Computed values

At the DFT (r2SCAN) level, tetragonal NdHfIr in No. 129 (remark: 4f moments left out) shows a magnetic moment of 0.00 μB/formula unit.
According to r2SCAN+U, monoclinic Sr<sub>2</sub>Ca<sub>2</sub>Mn<sub>3</sub>FeO<sub>12</sub> in No. 6 has a magnetic moment of 7.0 μB/formula unit.
According to DFT (r2SCAN), cubic Fe<sub>3</sub>Sn<sub>7</sub> in No. 229 has a magnetic moment of 0.00 μB/formula unit.
According to DFT (r2SCAN), tetragonal Mn<sub>2</sub>CoPtNi<sub>12</sub> in No. 139 (remark: another spin order may be lower) has a magnetic moment of 18.67 μB/formula unit.
According to HSE06+D3, BiMn2O5 in Pbam (remark: in its own antiferromagnetic order) has a magnetic moment of 0.00 μB/formula unit.
At the r2SCAN+U+rVV10 level, monoclinic AgCuO<sub>2</sub> in No. 12 shows a magnetic moment of 0.00 μB/formula unit.
At the hybrid DFT (HSE06) level, tetragonal Cs<sub>2</sub>SrSnO<sub>4</sub> in No. 82 shows a magnetic moment of 0.00 μB/formula unit.
According to SCAN, Tl2VCl3F3 in Fmm2 (remark: another spin order may be lower) has a magnetic moment of 1.00 μB/formula unit.
At the r2SCAN+rVV10 level, Sb2TeSe2 in R3m shows a magnetic moment of 0.00 μB/formula unit.
According to r2SCAN+rVV10, TiOF2 in Imma has a magnetic moment of 0.00 μB/formula unit.
At the DFT (r2SCAN) level, orthorhombic KAuO<sub>2</sub> in No. 47 shows a magnetic moment of 0.00 μB/formula unit.
According to r2SCAN+rVV10, monoclinic TaVO<sub>4</sub> in No. 14 has a magnetic moment of 0.00 μB/formula unit.
According to DFT (LDA), trigonal KMoOsO<sub>6</sub> in No. 149 (remark: another spin order may be lower) has a magnetic moment of 1.49 μB/formula unit.
According to DFT (r2SCAN), hexagonal Sc<sub>2</sub>Mo<sub>3</sub>Mn<sub>4</sub>Ga<sub>3</sub>C<sub>6</sub> in No. 189 has a magnetic moment of 0.00 μB/formula unit.
According to DFT (r2SCAN), orthorhombic MoTcB in No. 63 has a magnetic moment of 0.00 μB/formula unit.
At the r2SCAN+U level, triclinic ZnFeP<sub>2</sub>O<sub>7</sub> in No. 2 shows a magnetic moment of 0.00 μB/formula unit.